First-principles data

At the DFT (r2SCAN) level, BePb$_{3}$S$_{4}$ in P-43m, no. 215 shows a conventional cell volume of 230.7 Å³ and a number of atoms in the cell of 8. According to DFT (r2SCAN), (P3N3Br6)(Br2) in P1 has a cell volume (Z = 1) of 458.9 Å³. According to MACE-MPA-0+D3(BJ) (machine-learned potential), LiCuO in I4/mmm has a conventional cell volume (Z = 8) of 271.8 Å³. According to PET-MAD-S 1.6 (machine-learned potential), YSAt in P2$_{1}$/m, no. 11 has a unit cell volume of 214.5 Å³ and a number of formula units Z of 2. According to GFN1-xTB (tight binding), Nb2NiS4 in P-1 has a cell volume (Z = 1) of 112.8 Å³. At the DFT (r2SCAN) level, antifluorite Li$_{2}$S shows a unit cell volume (Z = 4) of 184.3 Å³. According to DFT (r2SCAN), URuB4 in Cmmm has a unit cell volume (Z = 4) of 240.1 Å³ and a volume per atom of 10.01 Å³. At the DFT (r2SCAN) level, NaHSeO$_{4}$ in P2$_{1}$/c, no. 14 shows a unit-cell volume of 361.8 Å³ and a number of formula units Z of 4. At the DFT-PBEsol level, ordered InP$_{0.25}$As$_{0.25}$Sb$_{0.5}$ in Aem2, no. 39 shows a volume of the unit cell (32 atoms) of 975.6 Å³. At the DFT (r2SCAN) level, ordered Cs$_{0.5}$Rb$_{0.5}$AuSe in Amm2, no. 38 shows a volume of the conventional unit cell of 420.7 Å³ and a number of atoms in the cell of 12. At the SCAN level, AlN in Fm-3m, no. 225 shows a unit-cell volume (Z = 4) of 65.31 Å³ and a volume per atom of 8.164 Å³. According to r²SCAN+rVV10, BiSCl in Pnma, no. 62 has a unit cell volume (Z = 4) of 321.8 Å³.